First-principles data

[DFT (r2SCAN)] tetragonal AgAuGa₄ in P4/mmm: color coordinate L* = 88, CIELAB a* (+ red, − green) = -5, colour coordinate b* = -6, chroma in the CIE L*a*b* colour space = 8
[DFT (r2SCAN)] Ba2MnZn2As2O2 in I4/mmm, (103) surface, ending in half a plane of MnO over Ba: electron work function = 2.00 eV
[DFT (r2SCAN)] hexagonal YCo₃Cu₂ in P6/mmm: magnetic moment = 0.00 Bohr magnetons per atom
[r²SCAN+rVV10] BaAgInBi2 in I-4m2 (remark: elastically unstable): elastic constant C11 = 70.4 GPa, elastic constant C12 = 15.8 GPa, elastic constant C13 = 35.4 GPa, elastic constant C33 = 64.8 GPa, elastic constant C44 = -6.3 GPa, elastic constant C66 = 10.7 GPa